We ran r2SCAN on monoclinic ordered TiGe0.75Si0.25 (space group P21/m) (temperature: 300 K) (remark: metallic, and in good metals electrons carry most of the heat; the lattice part leaves out scattering by electrons, so may be too high) and found that its electronic thermal conductivity LσT at 300 K (Wiedemann–Franz) is 24 W/(m K), its lattice thermal conductivity (κl) along [100] is 13 W/(m K), its κph ∥ b is 16 W/(m K) and its lattice thermal conductivity κl in the c direction is 12 W/(m K).